Calculated properties

compound  space group  system  theory  remark  result
SmPr2LaO4Se3  Amm2  -  r2SCAN shifted to the HSE06 gap  -  zero-frequency electronic refractive index 2.59; electronic contribution to the dielectric constant 6.71; n at 589 nm 3.02; optical anisotropy Δn in the long-wavelength limit 0.919; birefringence at a wavelength of 589 nm 1.729; photon energy at which the direct absorption coefficient reaches 1 μm⁻¹ 2.47 eV
RhZn2O4  P4_122  -  hybrid DFT (HSE06)  -  calculated direct gap Eg^dir 1.29 eV
WNb  Fd-3m  -  PBEsol+DMFT  -  highest long-lived on-site d-electron moment in the paramagnetic (PM) phase 0.073 Bohr magnetons; highest instantaneous on-site magnetic moment of the d electrons 1.711 Bohr magnetons; quasiparticle mass renormalization 1.052
BaNa4Si2Se6  C2  -  r2SCAN+rVV10  -  G-modulus 17.2 GPa; tensile modulus 42.7 GPa; transverse contraction ratio 0.24; density ρ 3.73 g cm⁻³; modulus of hydrostatic compression 27.6 GPa; universal anisotropy factor AU 0.41
C24H26Cl14N4Si  C2/m  -  r2SCAN+rVV10  -  hole effective mass along the a axis 4.8 m_e
CuNiCaSi2  I-4m2  -  SCAN  -  volume 15.4 Å^3/atom
AgPt5Si  P4/mmm  -  DFT (r2SCAN)  -  occupation n_5d per Pt atom 9.0; centroid of the occupied Pt 5d PDOS (EF = 0) -3.12 eV; occupation n_4d per Ag atom 9.8; centroid of the occupied Ag 4d PDOS (EF = 0) -4.37 eV; occupation n_3p per Si atom 2.7; centroid of the occupied Si 3p PDOS (EF = 0) -5.34 eV
ScLuS2Br2  -  2D slab  HISS  -  calculated largest Eg near the Fermi energy 3.917 eV; calculated highest occupied to lowest unoccupied eigenvalue gap 3.917 eV
VAlO3  P21/m  (100) surface, 14.7 Å film  DFT (r2SCAN)  not the ground state  surface IP 4.99 eV
Ti2HfC  Cmmm  -  DFT (r2SCAN)  -  volume 15.6 Å^3/atom
Fe6AlSi  P4/mmm  -  DFT (r2SCAN)  -  Fe–Fe nearest-neighbor distance 2.53 Å; nearest-neighbour Fe–Si distance 2.53 Å; nearest-neighbour Fe–Al distance 2.55 Å
AuNi4Y2Ge3  P-4m2  -  DFT (r2SCAN)  -  occupation n_4s per Ge atom 1.4; centroid of the occupied Ge 4s PDOS (EF = 0) -9.26 eV; occupation n_4p per Ge atom 3.2; centroid of the occupied Ge 4p PDOS (EF = 0) -3.49 eV